Simulation summary

- B1 CaS: DFT (LDA) mean electron mass 0.37 m_e
- BaSnTe2 (R-3m): r2SCAN+rVV10 mean electron mass 0.29 m_e
- Sc5InN6 (P2/m), uniaxial strain ε = +2% along [010]: DFT-r2SCAN mean electron mass 0.33 m_e
- YGaN2 (P-4m2): DFT-PBEsol mean electron mass 0.22 m_e
- cubic BAs (F-43m), -1.2% biaxial strain in the (001) plane: DFT (LDA) mean electron mass 0.29 m_e
- K2Te (Fm-3m): GLLB-SC mean electron mass 0.37 m_e
- SrPbTi2O6 (P4/mmm), +1.2% biaxial strain in the (001) plane: RPBE mean electron mass 0.67 m_e
- ZrGeTe4 (Cmc21): DFT-r2SCAN mean electron mass 0.36 m_e